{"formula": "GaIn2ScN4", "sg": "Cm", "case": "Zr-for-Sc substitution, site fraction 1/4", "xc": "SevenNet-l3i5+D3(BJ) (machine-learned potential)", "substitutional energy [eV]": 0.8}
{"formula": "SnTi3", "sg": "Pm-3m", "case": "Ga-for-Sn substitution, site fraction 1/8", "xc": "optPBE-vdW", "substitutional energy [eV]": -0.2}
{"formula": "Sn2Rh", "sg": "Fm-3m", "case": "Sb-for-Sn substitution, site fraction 1/16", "xc": "r2SCAN+SOC", "substitutional energy [eV]": 0.0}
{"formula": "H-phase AlTi2N", "case": "Bi-for-Ti substitution, site fraction 1/16", "xc": "DFT-LDA", "remark": "doubtful: it includes the strain energy of another functional's geometry", "substitutional energy [eV]": 5.4}